First-principles data

WMoO$_4$ (space group P-1) (temperature: 300, mass of: W, mass: 96.0) was studied in Boltzmann equation in the hybrid HSE06, with W's mass set to 96, where its average fractional linewidth Γ/ω at room temperature from the HSE06 phonon BTE with a fictitious mass for one atomic species equals 0.74 %, its off-diagonal share of the phonon thermal conductivity at room temperature in an HSE06 BTE calculation with the mass of one atomic species changed equals 0.94 %, its four-phonon scattering fraction for heat-carrying phonons at room temperature (BTE, HSE06, one element's mass changed) equals 2.1 % and its 50% heat accumulation mean free path Λ$_{50}$ at room temperature from the Boltzmann transport equation (HSE06, mass substitution on one element) equals 75.7 nm.